{"formula": "Ga3Ta5", "sg": "I4/mcm, no. 140", "xc": "DFT-r2SCAN", "elastic modulus c11 [GPa]": 381, "elastic modulus c12 [GPa]": 116, "elastic modulus c13 [GPa]": 110, "elastic modulus c33 [GPa]": 329, "elastic modulus c44 [GPa]": 60.7, "elastic modulus c66 [GPa]": 125}
{"formula": "IrGdSi", "sg": "P213, no. 198", "xc": "DFT-r2SCAN", "volumetric mass density [g/cm³]": 10.27, "signed distance to the hull of all other phases (positive above) [meV atom⁻¹]": 30, "atomisation energy per atom [eV/atom]": 6.31, "density of states at the Fermi energy [per eV per atom]": 0.25}